[DFT-PBEsol] intermetallic Fe3Pd2Pt2Ni [No. 129], superlattice, 2/2 stacking: density = 13.08 g/cm³, mean distance to the nearest neighbour = 2.629 Å, lattice constant a = 3.786 Å, lattice constant c = 14.70 Å, mean distance from Pd to its 12 nearest neighbours = 2.648 Å, mean distance from Pt to its 12 nearest neighbours = 2.653 Å
[r2SCAN+rVV10] barium copper selenide (BaCu3Se3) [No. 12]: density = 6.33 g/cm³, energy above competing phases = 57 meV/atom, cohesive energy = 4.01 eV/atom, states at Fermi level = 0.50 per eV per atom
[DFT-r2SCAN] cobalt aluminum silicide (Co2AlSi) [No. 225]: density = 6.65 g/cm³, energy above competing phases = -3 meV/atom, cohesive energy = 4.95 eV/atom, states at Fermi level = 0.25 per eV per atom
[r2SCAN+rVV10] glassy tantalum silicon lanthanum oxide (Si/(Ta+Si+La) = 0.12, La/(Ta+Si+La) = 0.09) (remark: a learned potential made the glass): density = 6.81 g/cm³
[DFT-r2SCAN] platinum scandium oxide (Pt2Sc2O7) [No. 74]: density = 8.18 g/cm³, energy above competing phases = 92 meV/atom, cohesive energy = 5.63 eV/atom
[r2SCAN+rVV10] Tl2PbCaSe2Br2 [No. 160], superlattice, 2/2 stacking: density = 6.374 g/cm³, mean distance to the nearest neighbour = 3.024 Å, lattice constant a = 4.287 Å, lattice constant c = 95.65 Å, mean distance from Ca to its 6 nearest neighbours = 2.958 Å, mean distance from Pb to its 6 nearest neighbours = 3.062 Å
[r2SCAN+rVV10] glassy CaO-Al2O3-SiO2-MgO (36.8 mol% SiO2, 18.5 mol% Al2O3 and 6.5 mol% MgO, balance CaO) (remark: a learned potential made the glass): density = 2.84 g/cm³
[DFT-r2SCAN] intermetallic Ni2Cu3Au3 [No. 10]: density = 13.55 g/cm³, mean distance to the nearest neighbour = 2.590 Å, lattice constant a = 4.492 Å, lattice constant b = 2.771 Å, lattice constant c = 8.946 Å, β of the conventional cell = 98.32 °